Computed values

Calculations on Sc4Se3Te3 (Cm) with PBE+D3(BJ) yield a unit cell volume of 469.6 Å³ and a number of atoms in the cell of 20.
Calculations on Eu2B5O9Br (Pnn2) with r2SCAN meta-GGA yield a cell volume V (Z = 4) of 848.6 Å³.
Calculations on Sc2Ni2Pd7Zn7 (Cmmm) with r2SCAN meta-GGA yield a unit cell volume of 510.8 Å³ and a number of formula units Z of 2.
With revPBE, we obtain for LuMg3 (Pm-3m) a unit cell volume of 100.2 Å³, a number of atoms in the cell of 4 and a volume per atom of 25.04 Å³.
Calculations on NiO (Fm-3m) with r2SCANh yield a unit cell volume of 72.08 Å³ and a number of formula units Z of 4.
Calculations on Al2B (P-3m1) with HSE06 hybrid DFT yield a unit cell volume (Z = 2) of 76.32 Å³.
Calculations on La4FeCuCo2Ge8 (Cm) with HSE06 hybrid DFT yield a unit-cell volume (32 atoms) of 618.8 Å³.
With DFT-LDA, we obtain for AlGa2As3 (Imm2) a volume of the conventional unit cell (Z = 2) of 267.1 Å³.